formula & space group & theory & result \\
\hline
Cu₂NiGeS₄ & C2 & r2SCAN & elastic constant (C46) -4.7 GPa \\
Ti₃Bi & P2₁/m & r2SCAN & elastic constant (C46) -12.0 GPa \\
Na₂CuFeF₇ & Cc & r2SCAN+U & elastic constant (C11) 122 GPa; elastic constant (C12) 41.5 GPa; elastic constant (C13) 45.8 GPa; elastic constant (C22) 70.9 GPa; elastic constant (C23) 34.3 GPa; elastic constant (C33) 103 GPa \\
Y₂Ag₃Au & P4mm & r2SCAN & elastic constant (C11) 110 GPa; elastic constant (C12) 74.7 GPa; elastic constant (C13) 67.2 GPa; elastic constant (C33) 155 GPa; elastic constant (C44) 30.1 GPa; elastic constant (C66) 67.1 GPa \\
NH₄MnAs₃S₆ & R3 & r2SCAN & elastic constant (C11) 56.7 GPa; elastic constant (C12) 18.4 GPa; elastic constant (C13) 8.9 GPa; elastic constant (C33) 26.5 GPa; elastic constant (C44) 7.9 GPa; elastic constant (C14) 1.8 GPa \\
PtS₂ (platinum disulphide) & P2₁/c & r2SCAN+rVV10 & elastic constant (C11) 36.1 GPa; elastic constant (C12) 18.9 GPa; elastic constant (C13) 34.5 GPa; elastic constant (C22) 220 GPa; elastic constant (C23) 25.7 GPa; elastic constant (C33) 266 GPa \\
YbCu₄Al₈ & I4/mmm & r2SCAN & elastic constant (C11) 210 GPa; elastic constant (C12) 69.1 GPa; elastic constant (C13) 55.7 GPa; elastic constant (C33) 217 GPa; elastic constant (C44) 72.1 GPa; elastic constant (C66) 81.7 GPa \\
IrB₃ & P6̄m2 & r2SCAN & elastic constant (C11) 420 GPa; elastic constant (C12) 197 GPa; elastic constant (C13) 221 GPa; elastic constant (C33) 692 GPa; elastic constant (C44) 135 GPa \\
Pt₉Al₂Sn & P4/mmm & r2SCAN & elastic constant (C11) 339 GPa; elastic constant (C12) 191 GPa; elastic constant (C13) 185 GPa; elastic constant (C33) 337 GPa; elastic constant (C44) 95.1 GPa; elastic constant (C66) 102 GPa \\
Rb₄Zr₆CCl₁₈ & C2/m & r2SCAN+rVV10 & elastic constant (C11) 29.0 GPa; elastic constant (C12) 20.2 GPa; elastic constant (C13) 8.2 GPa; elastic constant (C22) 20.4 GPa; elastic constant (C23) 6.0 GPa; elastic constant (C33) 33.0 GPa \\
Pb2VO2F5 & P-1 & r2SCAN & elastic constant (C44) 18.3 GPa; elastic constant (C55) 33.6 GPa; elastic constant (C66) 20.6 GPa; elastic constant (C14) -4.2 GPa; elastic constant (C15) -8.4 GPa; elastic constant (C16) -9.1 GPa \\
HfZrGa & Fmmm & r2SCAN & elastic constant (C44) 48.4 GPa; elastic constant (C55) 93.7 GPa; elastic constant (C66) 86.9 GPa \\
Y₅SbSe₄ & Immm & r2SCAN+rVV10 & elastic constant (C44) 21.6 GPa; elastic constant (C55) 89.4 GPa; elastic constant (C66) 19.5 GPa \\
Ir₄ZnB₃ & Pmmm & r2SCAN & elastic constant (C11) 575 GPa; elastic constant (C12) 150 GPa; elastic constant (C13) 167 GPa; elastic constant (C22) 518 GPa; elastic constant (C23) 182 GPa; elastic constant (C33) 393 GPa \\
RhPd2In3 & P4/mmm & r2SCAN & elastic constant (C13) 135 GPa; elastic constant (C33) 163 GPa; elastic constant (C44) 66.3 GPa; elastic constant (C66) 63.0 GPa \\
Zr₄FeN₂ & Cmcm & r2SCAN & elastic constant (C44) 94.3 GPa; elastic constant (C55) 118 GPa; elastic constant (C66) 120 GPa \\
GeSi₁₅ & P1 & r2SCAN & elastic constant (C24) -3.3 GPa; elastic constant (C25) 5.2 GPa; elastic constant (C26) 6.6 GPa; elastic constant (C34) 8.3 GPa; elastic constant (C35) 3.2 GPa; elastic constant (C36) 4.1 GPa \\
ZnIr₂Te₄ & Fd3̄m & r2SCAN+rVV10 & elastic constant (C11) 131 GPa; elastic constant (C12) 63.3 GPa; elastic constant (C44) 44.1 GPa \\
Y₂NiSi₂ & C2/m & r2SCAN & elastic constant (C46) 7.9 GPa \\
AgCu2F6 & P21/c & r2SCAN & elastic constant (C46) -14.1 GPa \\
C₃H₇FeN₂O₂S & P1̄ & r2SCAN+rVV10 & elastic constant (C45) -1.7 GPa; elastic constant (C46) -1.1 GPa; elastic constant (C56) -0.8 GPa \\
Ag2InGaTe2Se2 & C2 & r2SCAN+rVV10 and r2SCAN & elastic constant (C44) 19.2 GPa; elastic constant (C55) 9.8 GPa; elastic constant (C66) 17.7 GPa; elastic constant (C15) 1.5 GPa; elastic constant (C25) 1.3 GPa; elastic constant (C35) 1.3 GPa \\
C₈H₁₄ClNO & P2₁ & r2SCAN+rVV10 & elastic constant (C11) 24.3 GPa; elastic constant (C12) 9.1 GPa; elastic constant (C13) 11.0 GPa; elastic constant (C22) 19.2 GPa; elastic constant (C23) 9.7 GPa; elastic constant (C33) 22.3 GPa \\
Cs2HgB9Se9 & P-1 & r2SCAN & elastic constant (C44) 4.8 GPa; elastic constant (C55) 8.3 GPa; elastic constant (C66) 5.1 GPa; elastic constant (C14) 2.2 GPa; elastic constant (C15) -2.3 GPa; elastic constant (C16) 0.6 GPa \\